{"compound": "KGaSe2", "space_group": "C2/c", "method": "r²SCAN", "cell volume (16 atoms) [Å³]": 484.8}
{"compound": "NbPd6Zn", "space_group": "P4/mmm", "method": "PET-MAD-S 1.6 (machine-learned potential)", "cell volume (Z = 1) [Å³]": 119.5}
{"compound": "NbW3", "space_group": "P4/mmm", "method": "MACE-MPA-0 (machine-learned potential)", "cell volume [Å³]": 66.12, "number of formula units Z": 1}
{"compound": "ScMn3Pt12", "space_group": "P4/mmm", "method": "MACE-MPA-0 (machine-learned potential)", "cell volume (16 atoms) [Å³]": 246.9}